{"compound": "orthorhombic Mo2C(010)/monoclinic Ta2O5(110) junction", "method": "r²SCAN+rVV10", "remark": "this method failed a lab check: work of separation", "work per unit area to separate the interface into two free surfaces [J m⁻²]": 2.03}
{"compound": "tetragonal AgAuF4(100)/NaCl-type KH(100) junction", "method": "r²SCAN+rVV10", "work per unit area to separate the interface into two free surfaces [J m⁻²]": 0.984, "smallest cross-interface atomic separation [Å]": 1.74, "potential step due to the interface dipole [eV]": 2.88}
{"compound": "hexagonal Tb(10-10)/orthorhombic PdSi(011) junction", "method": "r²SCAN+rVV10", "work per unit area to separate the interface into two free surfaces [J m⁻²]": 3.86, "smallest cross-interface atomic separation [Å]": 2.85, "ΔΦ (Tb relative to PdSi) [eV]": -1.39}
{"compound": "I4/mcm SrS2(100) on P4/nmm LaCuOS(102)", "method": "r²SCAN+rVV10", "work per unit area to separate the interface into two free surfaces [J m⁻²]": 0.94, "smallest cross-interface atomic separation [Å]": 2.48, "potential step due to the interface dipole [eV]": 0.48}
{"compound": "cubic HgF2(110)/orthorhombic Sc2Se3(001) junction", "method": "r²SCAN+rVV10", "work per unit area to separate the interface into two free surfaces [J m⁻²]": 1.63, "smallest cross-interface atomic separation [Å]": 1.93}
{"compound": "tetragonal BiOBr(001)/orthorhombic ZnSb(100) junction", "method": "r²SCAN+rVV10", "work per unit area to separate the interface into two free surfaces [J m⁻²]": 0.23, "smallest cross-interface atomic separation [Å]": 3.48}
{"compound": "orthorhombic ScGe2(010)/hexagonal Hf5Al3N(10-10) junction", "method": "r²SCAN+rVV10", "work per unit area to separate the interface into two free surfaces [J m⁻²]": 3.26, "smallest cross-interface atomic separation [Å]": 2.42, "ΔΦ (ScGe2 relative to Hf5Al3N) [eV]": 0.33}
{"compound": "P63/mcm Sc5Ge3(10-10) on Pnma Ir2Si(100)", "method": "r²SCAN+rVV10", "work per unit area to separate the interface into two free surfaces [J m⁻²]": 4.92, "smallest cross-interface atomic separation [Å]": 2.50, "ΔΦ (Sc5Ge3 relative to Ir2Si) [eV]": -1.55}
{"compound": "hexagonal CdS(11-20)/hexagonal BN(0001) junction", "method": "r²SCAN+rVV10", "work per unit area to separate the interface into two free surfaces [J m⁻²]": 0.251, "smallest cross-interface atomic separation [Å]": 3.28, "potential step due to the interface dipole [eV]": 0.277}
{"compound": "Fm-3m Au(100) on P63/mmc Ti3Al(0001), fit 3", "method": "r²SCAN+rVV10", "work per unit area to separate the interface into two free surfaces [J m⁻²]": 3.92, "smallest cross-interface atomic separation [Å]": 2.55, "ΔΦ (Au relative to Ti3Al) [eV]": 0.759}
{"compound": "cubic PbS(110)/cubic Y2O3(110) junction", "method": "r²SCAN+rVV10", "work per unit area to separate the interface into two free surfaces [J m⁻²]": 0.79, "smallest cross-interface atomic separation [Å]": 2.27, "potential step due to the interface dipole [eV]": 0.98}
{"compound": "Na(110) bonded to TaN-terminated TaN(11−21) (ε-TaN type)", "method": "r²SCAN+rVV10", "reversible work per unit area to separate the interface into two free surfaces [J m⁻²]": 1.12, "work of adhesion W_ad (at most 2γ_metal) [J m⁻²]": 0.53, "contact angle (CA) [deg]": 0, "equilibrium interfacial distance d_0 [Å]": 2.15}
{"compound": "rhombohedral BaTiO3(11-20)/cubic CdS(110) junction", "method": "r²SCAN+rVV10", "work per unit area to separate the interface into two free surfaces [J m⁻²]": 1.18, "smallest cross-interface atomic separation [Å]": 2.44, "potential step due to the interface dipole [eV]": -0.863}
{"compound": "tetragonal BaTiO3(100)/tetragonal AlInAs2(100) [zincblende (110)] junction", "method": "r²SCAN+rVV10", "work per unit area to separate the interface into two free surfaces [J m⁻²]": 0.87, "smallest cross-interface atomic separation [Å]": 1.84, "potential step due to the interface dipole [eV]": -0.89}
{"compound": "Cr(110) on MoC(10−11) (tungsten carbide structure)", "method": "r²SCAN+rVV10", "reversible work per unit area to separate the interface into two free surfaces [J m⁻²]": 3.95, "work of adhesion W_ad (at most 2γ_metal) [J m⁻²]": 3.95, "contact angle (CA) [deg]": 74.9, "equilibrium interfacial distance d_0 [Å]": 2.01}
{"compound": "cubic Mo3Ga(100)/hexagonal ScB2(10-11) junction", "method": "r²SCAN+rVV10", "work per unit area to separate the interface into two free surfaces [J m⁻²]": 3.45, "smallest cross-interface atomic separation [Å]": 2.20, "ΔΦ (Mo3Ga relative to ScB2) [eV]": 0.905}